Computed values

Compound & Space group & Method & Result \\
\hline
Ni20P6PrSm2 & Fm-3m & PBE & cell volume 1474 Å³; number of atoms in the cell 116 \\
IrPS & P213 & r2SCAN & cell volume 182.1 Å³; number of formula units Z 4; volume per atom 15.17 Å³ \\
Al3Hf2V & R-3m & r2SCAN & cell volume (hexagonal axes) 312.1 Å³; number of atoms in the cell 18 \\
Al2CoCu & P4/mmm & PBE & cell volume 50.01 Å³; number of formula units Z 1; volume per atom 12.50 Å³ \\
Cs3N5W2 & P-3m1 & r2SCAN & cell volume (10 atoms) 280.1 Å³; volume per atom 28.01 Å³ \\
AlAs2Ga & P3m1 & PBEsol & cell volume 91.22 Å³; number of formula units Z 1 \\
D022 tantalum trialuminide & I4/mmm & r2SCAN & cell volume (Z = 2) 125.1 Å³ \\
O2PbSTi & Pmm2 & rev-vdW-DF2 & cell volume 81.86 Å³; number of formula units Z 1; volume per atom 16.37 Å³ \\
RePt3 & R-3m & r²SCAN+rVV10 & cell volume (hexagonal axes, 12 atoms) 178.9 Å³ \\
chalcopyrite cadmium silicon arsenide & I-42d & r2SCAN & cell volume 382.9 Å³; number of atoms in the cell 16 \\
Al4As4CdMn5Se6 & R3m & r2SCAN & cell volume (hexagonal axes, 60 atoms) 1463 Å³; volume per atom 24.38 Å³ \\
CoHfScSi2 & C2/m & r2SCAN & cell volume (Z = 4) 311.8 Å³ \\
AgAl3As2Se2 & P-4m2 & r2SCAN & cell volume 190.3 Å³; number of formula units Z 1; volume per atom 23.79 Å³ \\
Li2O6SSi & R3 & LDA & cell volume (hexagonal axes, 30 atoms) 245.7 Å³; volume per atom 8.191 Å³ \\
CuPt7 & Fm-3m & r2SCAN & cell volume (Z = 4) 475.7 Å³ \\
AsGa2In2P3 & R3m & TM & cell volume (hexagonal axes) 559.1 Å³; number of formula units Z 3 \\
strontium telluride & P63/mmc & HSE06 & cell volume (4 atoms) 152.0 Å³; volume per atom 38.00 Å³ \\
Be2CoNi2Si2 & R-3m & PBEsol & cell volume (hexagonal axes) 216.9 Å³; number of formula units Z 3; volume per atom 10.33 Å³ \\
In4N2PAs & R3m & r²SCAN+SOC & cell volume (hexagonal axes, 24 atoms) 501.9 Å³; volume per atom 20.91 Å³ \\
niobium trialuminide & Pm-3m & r2SCAN & cell volume 62.72 Å³; number of formula units Z 1 \\
Al6O11Sr2 & Pnnm & r²SCAN0 & cell volume (Z = 4) 885.4 Å³ \\
Au3BiO6 & Cmmm & PBEsol & cell volume (Z = 2) 273.8 Å³ \\
cubic zirconium tungstate & P213 & r2SCAN & cell volume 781.9 Å³; number of atoms in the cell 44 \\
LaNbSe5V2 & P1 & r²SCAN+rVV10 & cell volume (36 atoms) 779.8 Å³ \\
ordered Hf0.5Ti0.5Al & P4/mmm & PET-MAD-S 1.6 (machine-learned potential) & cell volume (4 atoms) 69.06 Å³; volume per atom 17.26 Å³ \\
kesterite Ag2Se4SiZn & - & r²SCAN+D3(BJ)-ATM & cell volume (16 atoms) 380.7 Å³ \\
S3SeTaW & P3m1 & r²SCAN+rVV10 & cell volume 116.1 Å³; number of atoms in the cell 6; volume per atom 19.36 Å³ \\
ruthenium dioxide & C2/m & r2SCAN & cell volume (Z = 6) 199.8 Å³ \\
SiO2 & P6222 & PET-OMAD-S (machine-learned potential) & cell volume (Z = 3) 124.7 Å³ \\
CuTaTi & P4/nmm & vdW-DF2 & cell volume 99.86 Å³; number of atoms in the cell 6 \\
As2S2Se & R-3m & HSE06+D3(BJ) & cell volume (hexagonal axes, Z = 3) 299.2 Å³ \\
N3Tb4Y & R-3m & r2SCAN & cell volume (hexagonal axes, Z = 3) 471.1 Å³; volume per atom 19.63 Å³ \\